First-principles data

normal spinel manganese gallate by r²SCAN+U -> formation energy relative to the convex hull 0.0 meV/atom, mass per unit volume 5.68 g/cc
monoclinic LiCuZrSe3 (lithium copper zirconium selenide) (P21/m) by r²SCAN -> formation energy relative to the convex hull 6 meV/atom, cohesive energy (E_coh) 4.33 eV per atom, mass per unit volume 5.25 g/cc
YGa2 in contact with O-terminated diamond(001) by r²SCAN -> areal energy density of the interface -3.94 J m-2
Li3Mg2NpS6 (C2/m) by r²SCAN -> m_e* 6.50 m₀
tetragonal SrAl3B (strontium aluminum boride) (P4/mmm) by r²SCAN -> theoretical bandgap 0.00 eV
Sr3Nb2O8 (R-3m), electrons by r²SCAN+SOC -> maximum PF/τ at 300 K 5.0 ×10¹⁰ W/(m K² s), maximum PF/τ at 600 K 12 ×10¹⁰ W/(m K² s), maximum PF/τ at 900 K 20 ×10¹⁰ W/(m K² s)
rhombohedral ScGaAl2O6 (scandium gallium aluminum oxide) (R3), (2-1-13) surface plane by r²SCAN -> surface energy per unit area 1.65 J m-2
monoclinic CuTaO3 (copper tantalum oxide) (C2/m), (110) surface plane by the study of adsorption in HSE06+D4 (starting from r²SCAN's structures) -> CO adsorption energy (HSE06+D4) -0.54 eV
Na3PtGa3O8 (R-3m) by r²SCAN+SOC -> valence-band spin splitting 0.00 meV, valence-band spin-splitting coefficient α 0.00 eV Å, conduction-band spin splitting 0.00 meV, CB spin-splitting coefficient α 0.00 eV Å
monoclinic Th(TeO3)2 (thorium tellurite) (P21/c) by r²SCAN, from the elastic constants -> longitudinal elastic wave velocity of the polycrystalline aggregate 3.49 km/s, v_t (polycrystal) 2.00 km/s, Debye characteristic temperature from elastic data 256 K
monoclinic Mg2V3O8 (magnesium vanadium oxide) (C2/m), absolute temperature 300 K by r²SCAN+U -> wavenumber below which modes carry 50% of the heat in a polycrystal with 100 nm grains 102 cm^-1, wavenumber below which modes carry 90% of the heat in a polycrystal with 100 nm grains 264 cm^-1
trigonal NbWC (niobium tungsten carbide) (P3m1) by PET-MAD-S 1.6 (machine-learned potential) -> min. optical phonon freq. at Γ (imag. as negative) 127.3 cm^-1